AgSn3 [P4/mmm] by PBEsol => unit cell volume 95.41 Å³, number of formula units Z 1
cubic Ga₅CaO₈ [F4̄3m] by r2SCAN => unit cell volume 635.0 Å³, number of atoms in the cell 56
hexagonal Al₅Cu₃ [P6̄m2] by BEEF-vdW => unit cell volume (Z = 1) 116.2 Å³
tetragonal AgPd₁₂Fe₃ [P4/mmm] by r2SCAN => unit cell volume 234.4 Å³, number of formula units Z 1
BaLaPSe [R3m] by r2SCAN => cell volume V (hexagonal axes) 385.3 Å³, number of formula units Z 3
tetragonal Pt₇Mo [I4/mmm] by PBEsol => unit cell volume 240.0 Å³, number of formula units Z 2
columbium by MACE-MPA-0 (machine-learned potential) => cell volume 36.49 Å³, number of atoms in the cell 2
tetragonal Sn₄GeSe₅ [I4] by PET-OMAD-S (machine-learned potential) => unit cell volume (20 atoms) 510.7 Å³
monoclinic MnCa₁₅Sr₈Sb₁₆ [Cm] by HSEsol => volume of the unit cell (Z = 2) 2797 Å³, volume per atom 34.96 Å³
Na3SI [R3m] by r2SCAN+D3(BJ) => unit-cell volume (hexagonal axes) 425.0 Å³, number of atoms in the cell 15
orthorhombic Cu₈KSe₂ [Cmmm] by r2SCAN => unit cell volume 346.1 Å³, number of atoms in the cell 22, volume per atom 15.73 Å³
SnB3O6 [R3] by r2SCAN => unit cell volume (hexagonal axes) 719.4 Å³, number of formula units Z 6
orthorhombic Al₃BP₄ [Amm2] by SCAN+rVV10 => cell volume V 289.2 Å³, number of atoms in the cell 16, volume per atom 18.08 Å³
tetragonal SnZn₃Te₄ [I4̄2m] by PET-OMat-S (machine-learned potential) => volume of the conventional unit cell 535.0 Å³, number of formula units Z 2
Hf2CO2 [P-3m1] by r2SCAN+rVV10 => cell volume V (Z = 1) 57.90 Å³, volume per atom 11.58 Å³
triclinic AlNi₄O₈ [P1̄] by r2SCAN+U => cell volume 129.2 Å³, number of formula units Z 1
cubic InTl₂Cd [Fm3̄m] by r2SCAN => volume of the conventional unit cell 439.4 Å³, number of atoms in the cell 16
ZrTi2N3 [P-3m1] by MACE-MPA-0 (machine-learned potential) => unit cell volume 62.70 Å³, number of atoms in the cell 6
rhombohedral Mn₃Rb₂Br₈ [R3̄m] by r2SCAN+U+rVV10 => cell volume (hexagonal axes, Z = 3) 1279 Å³, volume per atom 32.80 Å³
HfSn3Zr4S16 [C2/m] by rev-vdW-DF2 => conventional cell volume (48 atoms) 1092 Å³, volume per atom 22.76 Å³
IrMoO5 [Pmma] by r2SCAN => unit cell volume (Z = 2) 161.2 Å³
TiGe [R-3m] by r2SCAN => cell volume V (hexagonal axes, Z = 3) 97.25 Å³
tetragonal NiSmSi [I4₁md] by HSE06 => unit cell volume 226.4 Å³, number of atoms in the cell 12, volume per atom 18.87 Å³
Sc2IrCo [Fm-3m] by PET-OMat-S (machine-learned potential) => unit cell volume (Z = 4) 258.3 Å³, volume per atom 16.14 Å³
tetragonal VSr₂LuO₆ [P4/mmm] by PET-MAD-S 1.6 (machine-learned potential) => unit-cell volume 131.2 Å³, number of formula units Z 1
tetragonal KLiF₂ [P4/mmm] by SevenNet-0 (machine-learned potential) => unit cell volume 61.94 Å³, number of formula units Z 1
tetragonal Al₃Au₄AgSr₂ [P4̄m2] by r2SCAN => unit-cell volume (Z = 1) 217.7 Å³, volume per atom 21.77 Å³
tetragonal Ta₂La₃LiO₈F₄ [I4₁/a] by r2SCAN => cell volume (72 atoms) 1014 Å³
monoclinic SnBaS₂ [Pm] by AM05 => cell volume V (4 atoms) 109.9 Å³
tetragonal RuNiSi₄ [P4/mmm] by PET-OMat-S (machine-learned potential) => volume of the conventional unit cell (6 atoms) 85.75 Å³
PbSi5Ge6 [P3m1] by PBE => volume of the unit cell 281.7 Å³, number of atoms in the cell 12
Ni3Zn3GaSb [Amm2] by PET-OMat-S (machine-learned potential) => conventional cell volume (16 atoms) 226.1 Å³